MgIn2Se2S2 (space group R-3m); r2SCAN+rVV10; volume of the unit cell (hexagonal axes, Z = 3) 535.7 Å³; volume per atom 25.51 Å³
CdSnAs2 (space group Pbam); r2SCAN+rVV10; volume of the unit cell (16 atoms) 457.9 Å³
Sr7Ag8In(AsO4)8 (space group P1); DFT-HSE06; volume of the unit cell (56 atoms) 823.2 Å³; volume per atom 14.70 Å³
Ta2Co (space group I4/mcm); SevenNet-0 (machine-learned potential); volume of the unit cell 187.4 Å³; number of atoms in the cell 12
Nb2CN (space group P4/mmm); PET-OMAD-S (machine-learned potential); volume of the unit cell (Z = 1) 43.00 Å³; volume per atom 10.75 Å³
Ta3WRe2C (space group Fd-3m); DFT-r2SCAN; volume of the unit cell (Z = 16) 1693 Å³; volume per atom 15.12 Å³
Pd3Bi (space group Pmmn); DFT-HSE06; volume of the unit cell (8 atoms) 136.9 Å³; volume per atom 17.11 Å³
RbAsF6 (space group R-3); DFT-PBEsol; volume of the unit cell (hexagonal axes) 370.7 Å³; number of atoms in the cell 24
Y3Rh7Ge4 (space group C2/m); DFT-r2SCAN; volume of the unit cell 471.5 Å³; number of formula units Z 2; volume per atom 16.84 Å³
LaYIn2O6 (space group P4/mmm); DFT-PBEsol; volume of the unit cell 138.0 Å³; number of formula units Z 1; volume per atom 13.80 Å³
TiMo (space group Cmmm); EAM (force field) (remark: doubtful: it relaxed to a cell whose proportions differ from the given one's by over 8%); volume of the unit cell 66.07 Å³; number of formula units Z 2
Ag2GeS3 (space group Imm2); DFT-r2SCAN; volume of the unit cell 267.0 Å³; number of atoms in the cell 12
Ga2O2(SeO3) (space group P1); r2SCAN+rVV10; volume of the unit cell 198.7 Å³; number of formula units Z 2
LaAgOSe (space group P3m1); DFT-r2SCAN; volume of the unit cell 94.26 Å³; number of formula units Z 1; volume per atom 23.56 Å³
Ca2RuCu3Ge4 (space group P-4m2); DFT-r2SCAN; volume of the unit cell (10 atoms) 173.1 Å³
antifluorite Na2Se (space group Fm-3m); DFT (LDA); volume of the unit cell (Z = 4) 293.1 Å³
Fe2Al3Si (space group Fd-3m); DFT-HSE06; volume of the unit cell 1200 Å³; number of atoms in the cell 96
FeCoGeSi (space group P21); PET-OMat-S (machine-learned potential); volume of the unit cell (8 atoms) 93.86 Å³
V2Pt3Pd (space group Pmm2); DFT-HSE06; volume of the unit cell 84.94 Å³; number of atoms in the cell 6; volume per atom 14.16 Å³
wolframite-type MgWO4 (space group P2/c); HSEsol; volume of the unit cell 128.3 Å³; number of atoms in the cell 12
RhPdZn2 (space group Fm-3m); DFT-r2SCAN; volume of the unit cell 216.5 Å³; number of atoms in the cell 16
SnGe2O6 (space group C2); SevenNet-l3i5+D3(BJ) (machine-learned potential); volume of the unit cell (18 atoms) 264.4 Å³
Bi16AuZr15O56 (space group P1); DFT-r2SCAN; volume of the unit cell 1309 Å³; number of atoms in the cell 88
Cs12Cu5V6O24 (space group C2/m); r2SCAN+U; volume of the unit cell 2181 Å³; number of atoms in the cell 94